DFT results

monoclinic Cl10H30N10ReRu2 (C2/m), Mössbauer signal from 99Ru nuclei by r2SCAN+rVV10 -> isomer shift against Ru metal (Ru) -0.45 mm/s, quadrupole coupling (Ru) -1.75 mm/s, field gradient Vzz (Ru) -22.6 ×10²¹ V/m², field gradient's asymmetry (Ru) 0.34
K3Sr2OsO6 (C2/m), 189Os Mössbauer spectrum by DFT (r2SCAN) -> isomer shift against a source of ¹⁸⁹Ir (Os) 0.22 mm/s
tetragonal Ga2GeMgN4 (I-42m), N vacancy by r2SCAN with HSE06 band edges -> transition level above valence band (+3/+2) 0.29 eV, transition level below conduction band (+3/+2) 3.14 eV, transition level above valence band (+2/+1) 0.47 eV, transition level below conduction band (+2/+1) 2.95 eV, transition level above valence band (+1/0) 2.81 eV, transition level below conduction band (+1/0) 0.62 eV
monoclinic Ba3In2Zn4 (C2/m) by DFT (r2SCAN) -> plasma frequency 2.51 eV, rms Fermi velocity 3.12 ×10⁵ m/s, resistivity times mean free path 27.2 ×10⁻¹⁶ Ω m², lowest plasma frequency 1.75 eV, highest plasma frequency 3.10 eV, resistivity times mean free path along best axis 18.9 ×10⁻¹⁶ Ω m²
KTi(CN2)2 (R-3m), double counting: fixed, bands: r2scan, kelvin: 600 by r2SCAN+DMFT at 600 K with no U on the anions and a fixed double counting, paramagnetic -> paramagnet's largest lasting local moment along one axis by DMFT 0.89 μB, largest instantaneous local moment along one axis by DMFT 1.50 μB
monoclinic Fe4La5NiO15 (C2/m) by r2SCAN+U -> states at the Fermi level per eV per atom of its element (La 5d) 0.001, states at the Fermi level per eV per atom of its element (La 4f) 0.001, states at the Fermi level per eV per atom of its element (Ni 3d) 0.10, states at the Fermi level per eV per atom of its element (Fe 3d) 0.022, states at the Fermi level per eV per atom of its element (O 2p) 0.038
trigonal F6K2Sn (P-31m) by HSE06+BSE -> binding energy of the lowest direct exciton 3.151 eV, energy of the lowest bright exciton 5.340 eV, refractive index at 589 nm with excitons 1.458
rhombohedral InScTe3 (R3m) by r2SCAN+rVV10 -> calculated band gap 0.3 eV
tetragonal ordered Si0.1Ge0.9 (I-4m2), +0.8% axial strain in the [110] direction by DFT (LDA) -> lowest optical phonon at the zone centre (negative if imaginary) 65.03 cm⁻¹
Fm-3m LaTe(100) on Pm-3m CsPbCl3(100) by r2SCAN+rVV10 -> shortest distance across 2.92 Å, interface dipole 0.0222 eV
cubic AgCoP (F-43m) by HSE12s -> magnetic moment 0.7 μB per atom
monoclinic ClPo (C2/m) by r2SCAN+rVV10 -> mean Bader basin volume (Po) 31.2 Å³, mean Bader basin volume (Cl) 29.9 Å³
orthorhombic Mo2Si3Ta2W (Ibam) by DFT (r2SCAN) -> absorption of a small sphere in water (400 to 700 nm) 12 μm²/μm³, absorption of a small sphere in water (700 to 1350 nm) 3.8 μm²/μm³
Cr4AlB6 (Cmmm), (001) surface, ending in half a plane of Cr over AlB6 by DFT (r2SCAN) -> surface energy 3.1 J/m²
Ag2CdSiS4 (Pmn21), (010) surface, ending in Ag2S2 over SiS, from the bulk band edges by hybrid DFT (HSE06) -> surface electron affinity 3.9 eV
orthorhombic Cu3K2S5U (Cmcm) by DFT (r2SCAN) -> largest spin moment within a sphere 1.53 μB, best other order less best altermagnet -1.6 meV per magnetic atom